formula & space group & method & remark & result \\
\hline
orthorhombic HfMoGe$_2$ & Imm2 & PET-OMat-S (machine-learned potential) & - & unit cell volume (8 atoms) 146.9 Å³ \\
rhombohedral In$_5$Te$_2$SeS$_2$ & R$\bar{3}$m & DFT-PBEsol & - & unit cell volume (hexagonal axes) 756.7 Å³; number of atoms in the cell 30; volume per atom 25.22 Å³ \\
monoclinic CsPtIrTe$_3$ & C2/m & DFT-r2SCAN & - & unit cell volume (24 atoms) 753.1 Å³; volume per atom 31.38 Å³ \\
rhombohedral Li$_4$Mg$_2$AuGa & R3m & DFT-PBE & - & unit cell volume (hexagonal axes, Z = 3) 413.7 Å³; volume per atom 17.24 Å³ \\
cubic Eu$_2$HgAl & Fm$\bar{3}$m & DFT-r2SCAN & - & unit cell volume (Z = 4) 449.5 Å³; volume per atom 28.10 Å³ \\
NbV2MoSe6 & R3 & DFT-PBEsol & doubtful & unit cell volume (hexagonal axes, 30 atoms) 568.9 Å³ \\
Sn2STe & P4/mmm & MACE-MPA-0 (machine-learned potential) & - & unit cell volume 116.5 Å³; number of atoms in the cell 4 \\
hexagonal YLuRu$_6$C$_4$ & P6/mmm & DFT-PBEsol & - & unit cell volume (12 atoms) 146.1 Å³; volume per atom 12.18 Å³ \\
triclinic AgSnI$_3$ & P1 & WC & doubtful & unit cell volume (5 atoms) 174.4 Å³ \\
tetragonal HfPd$_2$Cu & P4/mmm & DFT (LDA) & - & unit cell volume (Z = 1) 58.79 Å³ \\
rhombohedral lead sesquioxide & R3c & DFT-HSE06 & - & unit cell volume (hexagonal axes) 457.2 Å³; number of atoms in the cell 30 \\
hexagonal K$_4$Na$_2$AsP & P$\bar{6}$m2 & r2SCAN+rVV10 & - & unit cell volume 245.6 Å³; number of formula units Z 1 \\
monoclinic Cu$_2$NiO$_4$ & C2/c & r2SCAN+U & - & unit cell volume 271.3 Å³; number of formula units Z 4; volume per atom 9.690 Å³ \\
trigonal ThBrCl & P3m1 & r2SCAN+rVV10 & - & unit cell volume (Z = 1) 82.86 Å³ \\
MgSc2Au2 & P4/mbm & DFT-r2SCAN & - & unit cell volume 203.9 Å³; number of atoms in the cell 10 \\
monoclinic CsNa$_3$Ga$_4$Sb$_{16}$ & Pm & r2SCAN+rVV10 & - & unit cell volume 758.2 Å³; number of atoms in the cell 24; volume per atom 31.59 Å³ \\
Fe7Co & Cmmm & EAM (force field) & - & unit cell volume 186.3 Å³; number of atoms in the cell 16 \\
K2Y2NpSe6 & C2/m & r2SCAN+rVV10 & - & unit cell volume 682.9 Å³; number of formula units Z 2; volume per atom 31.04 Å³ \\
monoclinic CuMnO$_2$ & C2/m & r2SCAN+U+rVV10 & - & unit cell volume (8 atoms) 91.52 Å³ \\
BiMoSbSe5 & P21/c & r2SCAN+rVV10 & - & unit cell volume (Z = 8) 1660 Å³ \\
monoclinic AsP$_5$ & Cm & PET-MAD-S 1.6+D3(BJ) (machine-learned potential) & - & unit cell volume (12 atoms) 244.0 Å³ \\
triclinic Li$_4$NbO$_5$ & P$\bar{1}$ & DFT-HSE06 & - & unit cell volume (Z = 2) 187.0 Å³ \\
orthorhombic yttrium fluorosulfide & Pnma & r2SCAN+D3(BJ) & - & unit cell volume (12 atoms) 242.6 Å³; volume per atom 20.21 Å³ \\
orthorhombic NbZrTi$_2$As$_2$ & Cmcm & DFT-PBEsol & - & unit cell volume (24 atoms) 396.2 Å³ \\